Simulation summary

When monoclinic Nb₃WMo (C2/m) is calculated with r2SCAN, the elastic constant C46 is -32.4 GPa.

When Ba5P8 (C2/m) is calculated with r2SCAN+rVV10, the valence-band separation Ev1 − Ev2 is 0.23 eV.